## Y₄SnPTe₂ (#65), P2/m ordering, 62% unlike pairs
MACE-MPA-0 (machine-learned potential) results
relative energy vs. the P2/m ordering with 46% heteroatomic pairs: 39.16 meV/atom